FeV<sub>2</sub>Ge in Ama2, No. 40 by r2SCAN meta-GGA → energy above hull 70 meV/atom, cohesive energy 4.72 eV/atom, states at Fermi level 0.58 per eV per atom, unenhanced Sommerfeld coefficient 5.48 mJ/(mol K²), density 7.52 g/cm³
Nb3WCo8Al4 in Pm-3m by PBEsol+DMFT → electronic heat capacity coefficient γ 106.77 mJ/(mol K²)
Y4Ni2Zn3 in P2/m by r2SCAN meta-GGA → energy above hull 28 meV/atom, cohesive energy 3.74 eV/atom, states at Fermi level 0.63 per eV per atom, unenhanced Sommerfeld coefficient 13.32 mJ/(mol K²), density 6.01 g/cm³
NiCo<sub>9</sub>Cr<sub>2</sub> in P4/mmm, No. 123 by r2SCAN meta-GGA → energy above hull 122 meV/atom, cohesive energy 4.40 eV/atom, states at Fermi level 0.84 per eV per atom, unenhanced Sommerfeld coefficient 23.8 mJ/(mol K²), density 8.73 g/cm³
epsilon-Ti2N in P42/mnm by PBEsol+DMFT → electronic heat capacity coefficient γ 4.383 mJ/(mol K²)
Cs2Pd2UTe4 in C2/m, No. 12 by r²SCAN+rVV10 → energy above hull 28 meV/atom, cohesive energy 3.86 eV/atom, states at Fermi level 0.35 per eV per atom, unenhanced Sommerfeld coefficient 7.29 mJ/(mol K²), density 6.94 g/cm³, formation energy with spin-orbit coupling -0.919 eV/atom
C11b tungsten disilicide (WSi2) by r2SCAN meta-GGA → vibrational entropy (50 K) 2.1 J/(mol K), vibrational entropy (100 K) 12.3 J/(mol K), vibrational entropy (200 K) 40.2 J/(mol K), vibrational entropy (298 K) 63.6 J/(mol K), vibrational entropy (600 K) 111.6 J/(mol K), vibrational entropy (1000 K) 148.8 J/(mol K) [lab value: standard entropy 15.3 cal/(mol K) (298 K)]
BaPt3Cu2 in P6/mmm by r2SCAN meta-GGA → energy above hull 0.0 meV/atom, cohesive energy 5.04 eV/atom, states at Fermi level 0.40 per eV per atom, unenhanced Sommerfeld coefficient 5.64 mJ/(mol K²), density 13.04 g/cm³, formation energy with spin-orbit coupling -0.539 eV/atom
NiYSi<sub>3</sub> in Cmmm, No. 65 by r2SCAN meta-GGA → specific heat at 300 K 0.480 J/(g K), electrons part of heat capacity 1.0 J/(mol K)
Hf<sub>2</sub>NaTe<sub>4</sub> in P2/m, No. 10 by r²SCAN+rVV10 → energy above hull 0.0 meV/atom, cohesive energy 4.51 eV/atom, states at Fermi level 0.35 per eV per atom, unenhanced Sommerfeld coefficient 5.81 mJ/(mol K²), density 6.94 g/cm³, formation energy with spin-orbit coupling -1.001 eV/atom
LaYb3S6 in P21/m by r²SCAN+rVV10 → energy above hull 56 meV/atom, cohesive energy 5.14 eV/atom, states at Fermi level 0.47 per eV per atom, unenhanced Sommerfeld coefficient 11.1 mJ/(mol K²), density 6.13 g/cm³, formation energy with spin-orbit coupling -2.224 eV/atom
Cu3VSe2S2 in Cmm2 by r2SCAN meta-GGA → isochoric heat capacity (50 K) 49.6 J/(mol K), isochoric heat capacity (100 K) 108.8 J/(mol K), isochoric heat capacity (200 K) 162.4 J/(mol K), isochoric heat capacity (298 K) 180.8 J/(mol K), isochoric heat capacity (600 K) 194.4 J/(mol K), isochoric heat capacity (1000 K) 197.6 J/(mol K)
Ni5SnO4(BO3)2 in Pnma by r²SCAN+U → isochoric heat capacity (50 K) 29 J/(mol K), isochoric heat capacity (100 K) 110 J/(mol K), isochoric heat capacity (200 K) 239 J/(mol K), isochoric heat capacity (298 K) 311 J/(mol K), isochoric heat capacity (600 K) 398 J/(mol K), isochoric heat capacity (1000 K) 428 J/(mol K)
Zn<sub>2</sub>Pt<sub>4</sub>La<sub>3</sub> in C2/m, No. 12 by r2SCAN meta-GGA → energy above hull 20 meV/atom, cohesive energy 5.22 eV/atom, states at Fermi level 0.57 per eV per atom, unenhanced Sommerfeld coefficient 12.06 mJ/(mol K²), density 11.11 g/cm³, formation energy with spin-orbit coupling -1.020 eV/atom
amorphous Se-As-Te (20 at.% As and 20 at.% Te, balance Se) by r²SCAN+rVV10 (remark: a learned potential made the glass) → vibrational entropy at 300 K 5.40 k_B per atom, zero-point energy 23.1 meV/atom
Ir<sub>3</sub>Cr in Pm-3m, No. 221 by PBEsol+DMFT → electronic heat capacity coefficient γ 17.660 mJ/(mol K²)
Co<sub>3</sub>Ta in P6<sub>3</sub>/mmc, No. 194, (0001) surface, d<sub>slab</sub> = 8.2 Å by PBEsol+DMFT → electronic heat capacity coefficient γ 31.068 mJ/(mol K²)
Sc<sub>6</sub>SiAs<sub>2</sub>S<sub>3</sub> in C2/m, No. 12 by r2SCAN meta-GGA → energy above hull 18 meV/atom, cohesive energy 5.36 eV/atom, states at Fermi level 0.29 per eV per atom, unenhanced Sommerfeld coefficient 8.2 mJ/(mol K²), density 3.92 g/cm³
Zn<sub>4</sub>Au<sub>3</sub>MgSr<sub>2</sub> in P-4m2, No. 115 by r2SCAN meta-GGA → energy above hull 51 meV/atom, cohesive energy 2.63 eV/atom, states at Fermi level 0.50 per eV per atom, unenhanced Sommerfeld coefficient 11.8 mJ/(mol K²), density 8.17 g/cm³, formation energy with spin-orbit coupling -0.500 eV/atom
In<sub>3</sub>Co<sub>3</sub>Pd<sub>2</sub> in P-62m, No. 189 by PBEsol+DMFT → electronic heat capacity coefficient γ 239.76 mJ/(mol K²)
Au<sub>5</sub>MnSb in P4/mmm, No. 123 by r2SCAN meta-GGA → energy above hull 84 meV/atom, cohesive energy 3.34 eV/atom, states at Fermi level 0.40 per eV per atom, unenhanced Sommerfeld coefficient 6.65 mJ/(mol K²), density 14.12 g/cm³, formation energy with spin-orbit coupling -0.075 eV/atom
Pt<sub>3</sub>Cu in Pmmm, No. 47 by DFT (PBEsol) → lowest optical phonon at the zone centre (negative if imaginary) 71.27 cm⁻¹, mean linear thermal expansion coefficient at 300 K 9.238 10⁻⁶/K, mean Grüneisen parameter at 300 K 2.441, heat capacity at constant pressure at 300 K 101.60 J/(mol K), entropy at 298.15 K 156.08 J/(mol K)
CuPt<sub>4</sub>Ni<sub>3</sub> in P4/mmm, No. 123 by PBEsol+DMFT → electronic heat capacity coefficient γ 52.448 mJ/(mol K²)
In<sub>3</sub>CrNb<sub>2</sub>Hf<sub>6</sub> in Cmmm, No. 65 by PBEsol+DMFT → electronic heat capacity coefficient γ 23.94 mJ/(mol K²)